DFT results

With DFT (r2SCAN), we obtain for Y₂AuAl₆Ge₄ (R3̄m, rhombohedral) a permittivity at 633 nm (ε1) of 13 and a permittivity at 633 nm (ε2) of 20.
Calculations on DyRhBi (P6̄2m, hexagonal) with DFT (r2SCAN) yield a permittivity at 633 nm (ε1) of 7.5 and a permittivity at 633 nm (ε2) of 13.
Calculations on Y₅Pd₄Au (P4/mmm, tetragonal) with DFT (r2SCAN) yield a permittivity at 633 nm (ε1) of -6.1 and a permittivity at 633 nm (ε2) of 6.8.
With DFT (r2SCAN), we obtain for La₃Zn₄Si₄ (Immm, orthorhombic) a permittivity at 633 nm (ε1) of 8.1 and a permittivity at 633 nm (ε2) of 19.
With DFT (r2SCAN), we obtain for Nb5Au4Si4 (I4/m) a permittivity at 633 nm (ε1) of 3.8 and a permittivity at 633 nm (ε2) of 20.
With DFT (r2SCAN), we obtain for Sr₂CuAg₃Sn₄ (P4̄m2, tetragonal) a permittivity at 633 nm (ε1) of -4.6 and a permittivity at 633 nm (ε2) of 7.1.
Calculations on SrCuZn (P6̄m2, hexagonal) with DFT (r2SCAN) yield a permittivity at 633 nm (ε1) of -12 and a permittivity at 633 nm (ε2) of 9.1.
With DFT (r2SCAN), we obtain for YNi₂Zn₂ (I4/mmm, tetragonal) a permittivity at 633 nm (ε1) of -8.5 and a permittivity at 633 nm (ε2) of 15.
Calculations on Fe₆GaGe (P4/mmm, tetragonal) with DFT (r2SCAN) yield a permittivity at 633 nm (ε1) of -13 and a permittivity at 633 nm (ε2) of 31.
With DFT (r2SCAN), we obtain for NbW₅ (Cmmm, orthorhombic) a permittivity at 633 nm (ε2) of 25.
With DFT (r2SCAN), we obtain for NiPt₆Si₂ (C2/m, monoclinic) a permittivity at 633 nm (ε1) of -9.5 and a permittivity at 633 nm (ε2) of 22.
Calculations on L12 YTl₃ with DFT (r2SCAN) yield a permittivity at 633 nm (ε1) of -18 and a permittivity at 633 nm (ε2) of 19.
With DFT (r2SCAN), we obtain for Sc₂B₃C₂ (Cmmm, orthorhombic) a permittivity at 633 nm (ε1) of 1.2 and a permittivity at 633 nm (ε2) of 8.6.
Calculations on Ti₂MnNiPt₂Al₂ (P4̄m2, tetragonal) with DFT (r2SCAN) yield a permittivity at 633 nm (ε1) of 17 and a permittivity at 633 nm (ε2) of 20.
With DFT (r2SCAN), we obtain for Y2Ni3Zn (P63/mmc) a permittivity at 633 nm (ε1) of -7.6 and a permittivity at 633 nm (ε2) of 30.
Calculations on Nb5Ir4Ga (P4/mmm) with DFT (r2SCAN) yield a permittivity at 633 nm (ε1) of 13 and a permittivity at 633 nm (ε2) of 28.
Calculations on MnNiRhSn (F-43m) with DFT (r2SCAN) yield a permittivity at 633 nm (ε1) of 1.9 and a permittivity at 633 nm (ε2) of 13.
With DFT (r2SCAN), we obtain for YbAu2Si2 (I4/mmm) a permittivity at 633 nm (ε1) of 2.9 and a permittivity at 633 nm (ε2) of 12.
Calculations on HfZrPt₂ (Amm2, orthorhombic) with DFT (r2SCAN) yield a permittivity at 633 nm (ε1) of -1.6 and a permittivity at 633 nm (ε2) of 20.
Calculations on Ta₃Nb₂Al (Cmmm, orthorhombic) with DFT (r2SCAN) yield a permittivity at 633 nm (ε1) of 0.37 and a permittivity at 633 nm (ε2) of 32.
Calculations on Y₃HfZr₂N₆ (C2/m, monoclinic) with DFT (r2SCAN) yield a permittivity at 633 nm (ε1) of -4.6 and a permittivity at 633 nm (ε2) of 1.2.
Calculations on BaCaBi (P4/nmm, tetragonal) with r2SCAN+rVV10 yield a permittivity at 633 nm (ε1) of 9.3 and a permittivity at 633 nm (ε2) of 5.3.
With DFT (r2SCAN), we obtain for LaScRuGe₂ (I4̄m2, tetragonal) a permittivity at 633 nm (ε1) of 5.6 and a permittivity at 633 nm (ε2) of 20.
Calculations on Y₂Pd₃CuGa₄ (P4̄m2, tetragonal) with DFT (r2SCAN) yield a permittivity at 633 nm (ε1) of -11 and a permittivity at 633 nm (ε2) of 9.4.